{"formula": "ScTeCl", "sg": "Pmmn, #59", "xc": "HSE06+D3", "density [g/cm³]": 3.955, "mean distance to the nearest neighbour [Å]": 2.646, "lattice constant a [Å]": 3.886, "lattice constant b [Å]": 5.805, "lattice constant c [Å]": 7.742, "mean distance from the Te site to its 4 nearest neighbours [Å]": 2.907}
{"formula": "Ca2PtGe3", "sg": "P6/mmm", "xc": "r²SCAN", "mean Bader charge (Ca) [e]": 1.44, "mean Bader charge (Pt) [e]": -1.30, "mean Bader charge (Ge) [e]": -0.52}
{"formula": "Nd4O4Se3", "sg": "Amm2, #38", "xc": "r²SCAN", "largest harvesting figure [GPa]": 17.8}
{"formula": "BaPtF6", "sg": "R-3m, #166", "case": "hole transport", "xc": "HSE06 + spin-orbit coupling", "remark": "The holes are so heavy that they may hop rather than move in bands, which the calculation assumes", "highest power factor over relaxation time (300 K) [×10¹⁰ W/(m K² s)]": 3.3, "highest power factor over relaxation time (600 K) [×10¹⁰ W/(m K² s)]": 1.9, "highest power factor over relaxation time (900 K) [×10¹⁰ W/(m K² s)]": 1.3}
{"formula": "InGaCr2O6", "sg": "R3, #146", "xc": "r2SCAN+U", "elastic constant (C11) [GPa]": 372, "elastic constant (C12) [GPa]": 171, "elastic constant (C13) [GPa]": 145, "elastic constant (C33) [GPa]": 302, "elastic constant (C44) [GPa]": 110, "elastic constant (C14) [GPa]": -1.8}
{"formula": "Hf2ZrNiPd3As4", "sg": "Pm, #6", "xc": "HSE06 + spin-orbit coupling", "undoped conductivity over relaxation time (third, 300 K) [×10¹⁸ per Ω m s]": 14, "undoped conductivity over relaxation time (third, 600 K) [×10¹⁸ per Ω m s]": 14, "undoped conductivity over relaxation time (third, 900 K) [×10¹⁸ per Ω m s]": 16}
{"formula": "Sc3OsO", "sg": "Cmcm, #63", "xc": "r²SCAN", "mean interband ε2 from 800 to 2500 nm": 23}
{"formula": "Sr2GaSbS5", "sg": "Cmc21", "xc": "r2SCAN shifted to the HSE06 gap", "refractive index at 589 nm (along a)": 2.90, "refractive index at 589 nm (along b)": 2.66, "refractive index at 589 nm (along c)": 2.79}
{"formula": "Mg2Pd6BP", "sg": "P-1, #2", "xc": "r²SCAN", "shear modulus [GPa]": 29.8, "Young's modulus [GPa]": 83.1, "Poisson ratio": 0.39, "density [g/cm³]": 8.05, "hydrostatic bulk modulus [GPa]": 124, "universal anisotropy index": 3.1}
{"formula": "hexagonal Mg(0001)/cubic GeTe(111)", "xc": "r2SCAN+rVV10", "shortest distance across [Å]": 2.63, "interface dipole [eV]": -0.570}
{"formula": "TaWS4", "sg": "Amm2", "xc": "r2SCAN+rVV10", "daylight through a 10 nm film [%]": 65, "width of hyperbolic range [eV]": 0.39, "mean interband ε2 from 800 to 2500 nm": 6.3}
{"formula": "La12Co6Tl", "sg": "Im-3, #204", "xc": "r2SCAN+DMFT at 600 K with a fixed double counting, paramagnetic", "paramagnet's gap by DMFT [eV]": 0.0, "mass enhancement by DMFT": 1.15, "electronic heat capacity coefficient γ by DMFT, per formula unit [mJ/(mol K²)]": 40.2, "largest instantaneous local moment along one axis by DMFT [μB]": 1.40, "paramagnet's largest lasting local moment along one axis by DMFT [μB]": 0.14}
{"formula": "Cu2MgGeSe4", "sg": "Pmn2_1, #31", "xc": "DD-RSH-CAM with spin-orbit coupling", "computed band gap [eV]": 1.8}
{"formula": "Al2SnO(BO3)2", "sg": "R32, #155", "case": "conduction electrons", "xc": "r2SCAN + spin-orbit coupling", "Seebeck coefficient at 900 K (doping 1e+18 per cm³) [μV/K]": -789, "Seebeck coefficient at 900 K (doping 1e+19 per cm³) [μV/K]": -590, "Seebeck coefficient at 900 K (doping 1e+20 per cm³) [μV/K]": -392, "Seebeck coefficient at 900 K (doping 1e+21 per cm³) [μV/K]": -192}
{"formula": "ScAlSe3", "sg": "Pnma", "xc": "r2SCAN+rVV10", "elastic constant (C44) [GPa]": 15.7, "elastic constant (C55) [GPa]": 23.3, "elastic constant (C66) [GPa]": 18.8}
{"formula": "Ba4AuSb2", "sg": "R-3m, #166", "xc": "r2SCAN+rVV10", "states at the Fermi level [per eV per atom]": 0.57}